First-principles data

crystal, symmetry, system, theory, result
Fe5Sn, P-3m1, -, r2SCAN meta-GGA, energy above hull (E_hull) 49 meV atom⁻¹; cohesive energy per atom 4.38 eV atom⁻¹; electronic DOS g(EF) 0.56 per eV per atom; band value of the electronic specific heat coefficient 7.92 mJ/(mol K²); volumetric mass density 8.38 g/cm3; spin-orbit-corrected formation energy per atom 0.049 eV atom⁻¹
orthorhombic strontium platinum phosphide (SrPt5P2), "Immm, No. 71", -, r2SCAN meta-GGA, energy above hull (E_hull) 101 meV atom⁻¹; cohesive energy per atom 5.32 eV atom⁻¹; electronic DOS g(EF) 0.60 per eV per atom; band value of the electronic specific heat coefficient 11.36 mJ/(mol K²); volumetric mass density 13.7 g/cm3; spin-orbit-corrected formation energy per atom -0.665 eV atom⁻¹
tetragonal nickel tin arsenide (Ni12Sn3As), "P4/mmm, No. 123", -, r2SCAN meta-GGA, energy above hull (E_hull) 22 meV atom⁻¹; cohesive energy per atom 4.41 eV atom⁻¹; electronic DOS g(EF) 0.35 per eV per atom; band value of the electronic specific heat coefficient 13.0 mJ/(mol K²); volumetric mass density 9.66 g/cm3; spin-orbit-corrected formation energy per atom -0.129 eV atom⁻¹
NbVP, P-62m, -, PBEsol+DMFT, electronic heat capacity coefficient 3.033 mJ/(mol K²)
tetragonal lanthanum copper silicide (LaCuSi3), "I4mm, No. 107", -, "r2SCAN, harmonic, at constant volume", CV(298 K) from r2SCAN harmonic phonons 114.5 J/(mol K)
Pt2Pd, I4/mmm, -, PBEsol+DMFT, electronic heat capacity coefficient 12.591 mJ/(mol K²)
tetragonal intermetallic Ca4YAu5, "P4/mmm, No. 123", -, r2SCAN meta-GGA, energy above hull (E_hull) 35 meV atom⁻¹; cohesive energy per atom 3.80 eV atom⁻¹; electronic DOS g(EF) 0.67 per eV per atom; band value of the electronic specific heat coefficient 15.8 mJ/(mol K²); volumetric mass density 8.75 g/cm3; spin-orbit-corrected formation energy per atom -0.852 eV atom⁻¹
monoclinic C2H12ClNNa2O8P2, "P21/m, No. 11", -, r2SCAN+rVV10, heat capacity at constant volume (50 K) 59 J/(mol K); heat capacity at constant volume (100 K) 151 J/(mol K); heat capacity at constant volume (200 K) 269 J/(mol K); heat capacity at constant volume (298 K) 342 J/(mol K); heat capacity at constant volume (600 K) 479 J/(mol K); heat capacity at constant volume (1000 K) 566 J/(mol K)
dicobalt germanide (Co2Ge), -, "(100)-oriented slab, around 7 angstroms thick, outermost cobalt swapped out for platinum", PBEsol+DMFT, electronic heat capacity coefficient 27.234 mJ/(mol K²)
La2NiSn6, Amm2, -, r2SCAN meta-GGA, energy above hull (E_hull) 0.0 meV atom⁻¹; cohesive energy per atom 4.14 eV atom⁻¹; electronic DOS g(EF) 0.29 per eV per atom; band value of the electronic specific heat coefficient 6.21 mJ/(mol K²); volumetric mass density 7.25 g/cm3; spin-orbit-corrected formation energy per atom -0.577 eV atom⁻¹
YbOs2Si2, I4/mmm, -, r2SCAN meta-GGA, energy above hull (E_hull) 0.0 meV atom⁻¹; cohesive energy per atom 6.20 eV atom⁻¹; electronic DOS g(EF) 1.11 per eV per atom; band value of the electronic specific heat coefficient 13.05 mJ/(mol K²); volumetric mass density 12.18 g/cm3; spin-orbit-corrected formation energy per atom -0.682 eV atom⁻¹
orthorhombic intermetallic Ba2PdAuIn4, "Amm2, No. 38", -, r2SCAN meta-GGA, energy above hull (E_hull) 16 meV atom⁻¹; cohesive energy per atom 3.31 eV atom⁻¹; electronic DOS g(EF) 0.52 per eV per atom; band value of the electronic specific heat coefficient 9.76 mJ/(mol K²); volumetric mass density 7.65 g/cm3; spin-orbit-corrected formation energy per atom -0.664 eV atom⁻¹